We ran r2SCAN on Mg2VO7P (Cm) (remark: signs depend on the cell's orientation) and found that its electro-optic coefficient r11 is -3.58 pm/V, its electro-optic coefficient r13 is 2.16 pm/V, its electro-optic coefficient r51 is 1.41 pm/V, its electro-optic coefficient r31 is 1.33 pm/V, its electro-optic coefficient r33 is 1.30 pm/V and its electro-optic coefficient r21 is 1.12 pm/V.
We ran r2SCAN shifted to the HSE06 gap+SOC on Li2TlBr3 (P-4m2) and found that its long-wavelength refractive index is 1.94, its ε∞ is 3.78, its index of refraction n for 589 nm light is 2.01, its birefringence in the long-wavelength limit is 0.016, its birefringence at 589 nm is 0.020 and its Abbe number is 20.
We ran r2SCAN on MgSc3O (Pm-3m) and found that its electron-phonon coupling strength is 0.21, its relative contribution of the three lowest phonon branches to λ is 11 %, its critical temperature for superconductivity is 0.00 K, its Tc (anisotropic) is 0.00 K, its phonon-enhanced Sommerfeld coefficient is 7.3 mJ/(K² mol of formula units) and its total density of states at EF (spin up + spin down) is 0.51 per eV per atom.
When Sc2SbBi (P63/mmc) (at 2 GPa) is calculated with r2SCAN, the change in cell volume is -2.804 %.
We ran r2SCAN+rVV10 on Bi2AuY6 (P-62m) and found that its magnetization is 0.24 T and its spin polarization at EF is 34 %.
When Si2Te3 (C2) is calculated with HSE06+D3, the calculated Eg^dir is 1.74 eV, the D_calc is 4.87 g/cm³ and the formation energy ΔEcp relative to the most competing phases is 11 meV per atom. Experiment gives Si2Te3 (hexagonal, P-31c) a band gap of 1.89 eV and a density of 4.53 g/cm³ (X-ray).
We ran r2SCAN on Zr4GeSb (P4/mcc) and found that its magnitude of the Ge quadrupole coupling constant is 62.3 MHz, its highest nuclear quadrupole resonance frequency of germanium is 10.4 MHz, its electric field gradient Vzz at Sb is 25.8 ×10²¹ V/m², its Sb-site field-gradient asymmetry parameter is 0.00, its magnitude of the Sb quadrupole coupling constant is 339 MHz and its highest nuclear quadrupole resonance frequency of antimony is 102 MHz.
We ran r2SCAN on Am3AlS6 (Cmc2_1) and found that its shortest Al–S distance is 2.25 Å and its shortest Am–S distance is 2.71 Å.
When electrons in NaAl(PO4)F (C2/c) is calculated with HSE06+SOC, the Seebeck coefficient at 600 K and a carrier concentration of 1e+18 cm⁻³ is -487 μV K⁻¹, the Seebeck coefficient at 600 K and a carrier concentration of 1e+19 cm⁻³ is -292 μV K⁻¹ and the Seebeck coefficient at 600 K and a carrier concentration of 1e+20 cm⁻³ is -119 μV K⁻¹.
We ran r2SCAN on NiMnCaP2 (I-4m2) and found that its real part of the dielectric constant at a wavelength of 633 nm is 3.6 and its Im(ε) at 633 nm is 12.
When Zn4SnSe5 (I4/mmm) (at p = 15 GPa) is calculated with PBEsol, the density of states within about 0.2 eV of the Fermi energy is 0.200 states/eV per atom.
We ran r2SCAN on Sn4Rh2La (Pnma) and found that its mean Bader basin volume V_Bader of La is 21.8 Å³, its mean Bader basin volume V_Bader of Rh is 21.3 Å³ and its mean Bader basin volume V_Bader of Sn is 22.0 Å³.